Simulation summary

NaTl4O2Br (C2/c)
functional: r2SCAN+rVV10
magnetic moment: 0.00 μB per formula unit

VTi3O8 (C222, orthorhombic)
functional: DFT-LDA
net magnetisation per formula unit: 0.95 μ_B

ilmenite-type LiTaO3
functional: r²SCAN
magnetic moment: 0.00 μB/formula unit

TbHgTl5Pb (Immm, orthorhombic)
functional: GGA-PBEsol
remark: 4f moments left out
magnetic moment: 0.00 μB per formula unit

Hg3As4O12I2 (C2/m)
functional: r2SCAN+rVV10
total spin moment per formula unit: 0.00 μB

ScAl2N3 (Pnma)
functional: r²SCAN
magnetic moment: 0.00 μB per formula unit

Ca2PuO4 (Pbam, orthorhombic)
functional: r2SCAN+U
net magnetisation per formula unit: 0.00 μ_B

FeAu (P4/mmm, tetragonal)
functional: DFT-LDA
magnetic moment: 2.94 μB per formula unit

SmPd4In3 (Im-3m, cubic)
functional: r²SCAN
remark: 4f moments left out
net moment per formula unit: 0.00 μB

Hf2VSSe5 (P3m1, trigonal)
functional: DFT-LDA
remark: another spin order may be lower
total spin moment: 1.09 μB per formula unit

Ta2TeS3 (P3m1, trigonal)
functional: r²SCAN
remark: the magnetic order is undecided
magnetic moment: 1.38 μB/formula unit

LiZn7Ni8O16 (R-3m, rhombohedral)
functional: r2SCAN+U
remark: the magnetic order is undecided
magnetic moment: 15.00 μB per formula unit